Computed values

Task: estimate the r²SCAN result for PbFCl-type LaSF.
Answer: unit cell volume 114.6 Å³ and number of atoms in the cell 6

Task: estimate the r²SCAN result for Be₂Ge₂PSbAs₂ in C2, #5.
Answer: unit cell volume 327.5 Å³, number of formula units Z 2 and volume per atom 20.47 Å³